First-principles data

Calculations on LuZn12 [I4/mmm] with r2SCAN meta-GGA yield an energy above the ground-state hull of 2 meV/atom, a cohesive energy per atom of 1.87 eV atom⁻¹, a total density of states (TDOS) at EF of 0.18 per eV per atom, a band value of the electronic specific heat coefficient of 5.5 mJ/(mol K²) and a density of 8.24 g/cm^3. Calculations on Ca₂K₃O₆Pt [C2/m, no. 12] with r2SCAN meta-GGA yield an energy above the ground-state hull of 17 meV/atom, a cohesive energy per atom of 4.33 eV atom⁻¹, a total density of states (TDOS) at EF of 0.52 per eV per atom, a band value of the electronic specific heat coefficient of 14.5 mJ/(mol K²), a density of 4.59 g/cm^3 and a SOC-corrected formation energy of -1.899 eV atom⁻¹. With r2SCAN meta-GGA, we obtain for Cu₆Pd₂Pt [C2/m, no. 12] an energy above the ground-state hull of 15 meV/atom, a cohesive energy per atom of 4.26 eV atom⁻¹, a total density of states (TDOS) at EF of 0.29 per eV per atom, a band value of the electronic specific heat coefficient of 6.12 mJ/(mol K²), a density of 11.41 g/cm^3 and a SOC-corrected formation energy of -0.115 eV atom⁻¹. Calculations on CaInYZn [F4̄3m, no. 216] with r2SCAN meta-GGA yield an energy above the ground-state hull of 50 meV/atom, a cohesive energy per atom of 2.98 eV atom⁻¹, a total density of states (TDOS) at EF of 0.40 per eV per atom, a band value of the electronic specific heat coefficient of 3.80 mJ/(mol K²) and a density of 5.04 g/cm^3. With r2SCAN meta-GGA, we obtain for TiNb2Rh [P4mm] an energy above the ground-state hull of 83 meV/atom, a cohesive energy per atom of 6.09 eV atom⁻¹, a total density of states (TDOS) at EF of 0.65 per eV per atom, a band value of the electronic specific heat coefficient of 6.16 mJ/(mol K²) and a density of 8.48 g/cm^3. Calculations on CuIrNiSr [R3m, no. 160] with r2SCAN meta-GGA yield an energy above the ground-state hull of 42 meV/atom, a cohesive energy per atom of 4.51 eV atom⁻¹, a total density of states (TDOS) at EF of 0.43 per eV per atom, a band value of the electronic specific heat coefficient of 4.08 mJ/(mol K²), a density of 8.56 g/cm^3 and a SOC-corrected formation energy of -0.144 eV atom⁻¹. Calculations on La2Pt4AgP3 [P-4m2] with r2SCAN meta-GGA yield an energy above the ground-state hull of 182 meV/atom, a cohesive energy per atom of 5.32 eV atom⁻¹, a total density of states (TDOS) at EF of 0.50 per eV per atom, a band value of the electronic specific heat coefficient of 11.8 mJ/(mol K²), a density of 11.18 g/cm^3 and a SOC-corrected formation energy of -0.942 eV atom⁻¹. Calculations on Hf₂LaNi₉ [R3̄m, no. 166] with r2SCAN meta-GGA yield an energy above the ground-state hull of 54 meV/atom, a cohesive energy per atom of 5.25 eV atom⁻¹, a total density of states (TDOS) at EF of 0.75 per eV per atom, a band value of the electronic specific heat coefficient of 21.1 mJ/(mol K²), a density of 10.44 g/cm^3 and a SOC-corrected formation energy of -0.370 eV atom⁻¹. With r2SCAN meta-GGA, we obtain for Au₇Bi₂In₂Sn [C2/m, no. 12] an energy above the ground-state hull of 106 meV/atom, a cohesive energy per atom of 3.07 eV atom⁻¹, a total density of states (TDOS) at EF of 0.38 per eV per atom, a band value of the electronic specific heat coefficient of 10.6 mJ/(mol K²), a density of 12.79 g/cm^3 and a SOC-corrected formation energy of -0.009 eV atom⁻¹. With r2SCAN meta-GGA, we obtain for Al₂Ga₃Sc₃ [Cmcm, no. 63] an energy above the ground-state hull of 46 meV/atom, a cohesive energy per atom of 4.06 eV atom⁻¹, a total density of states (TDOS) at EF of 0.62 per eV per atom, a band value of the electronic specific heat coefficient of 11.76 mJ/(mol K²) and a density of 4.46 g/cm^3. Calculations on AlAuSr [P4/nmm, no. 129] with r2SCAN meta-GGA yield an energy above the ground-state hull of 18 meV/atom, a cohesive energy per atom of 3.60 eV atom⁻¹, a total density of states (TDOS) at EF of 0.52 per eV per atom, a band value of the electronic specific heat coefficient of 3.69 mJ/(mol K²), a density of 6.99 g/cm^3 and a SOC-corrected formation energy of -0.692 eV atom⁻¹. With r2SCAN+U, we obtain for CaCo₂Cu₄O₁₄Sr₄Y [C2/m, no. 12] an energy above the ground-state hull of 21 meV/atom, a total density of states (TDOS) at EF of 0.23 per eV per atom, a band value of the electronic specific heat coefficient of 14.3 mJ/(mol K²) and a density of 5.32 g/cm^3. Calculations on La7Mg3Rh2 [Cm] with r2SCAN meta-GGA yield an energy above the ground-state hull of 8 meV/atom, a cohesive energy per atom of 4.01 eV atom⁻¹, a total density of states (TDOS) at EF of 0.88 per eV per atom, a band value of the electronic specific heat coefficient of 25.0 mJ/(mol K²) and a density of 5.76 g/cm^3. With r2SCAN+rVV10, we obtain for Au₂Te₂Y₅ [Cmce, no. 64] an energy above the ground-state hull of 0.0 meV/atom, a cohesive energy per atom of 4.97 eV atom⁻¹, a total density of states (TDOS) at EF of 0.66 per eV per atom, a band value of the electronic specific heat coefficient of 14.04 mJ/(mol K²), a density of 7.52 g/cm^3 and a SOC-corrected formation energy of -1.183 eV atom⁻¹. With r2SCAN+rVV10, we obtain for Sr2ZnAs2 [P-6m2] an energy above the ground-state hull of 160 meV/atom, a cohesive energy per atom of 3.34 eV atom⁻¹, a total density of states (TDOS) at EF of 0.11 per eV per atom, a band value of the electronic specific heat coefficient of 1.30 mJ/(mol K²) and a density of 4.77 g/cm^3. Calculations on Ir₄O₂₄Sr₁₁ [I4₁/a, no. 88] with r2SCAN meta-GGA yield an energy above the ground-state hull of 0.0 meV/atom, a cohesive energy per atom of 5.19 eV atom⁻¹, a total density of states (TDOS) at EF of 0.35 per eV per atom, a band value of the electronic specific heat coefficient of 32.4 mJ/(mol K²), a density of 6.40 g/cm^3 and a SOC-corrected formation energy of -2.216 eV atom⁻¹.